DFT results

Q: What does r²SCAN give for GaNa3S3 (P2_1/c)?
A: The fixed-lattice dE_VBM/dT at 300 K is 0.69 meV/K, the zero-point renormalization of the valence band maximum at fixed lattice parameters is 185 meV and the fixed-lattice ΔE_VBM(300 K) is 320 meV.